Computed values

Crystal; Space group; Method; Result
Cd7Sn3; C2/m; PET-OMat-S (machine-learned potential); lowest zone-center optical phonon frequency (negative if imaginary) 15.46 cm⁻¹
HfNb3Co8; P3m1, no. 156; r2SCAN+SOC; spin contribution to the magnetization 0.89 T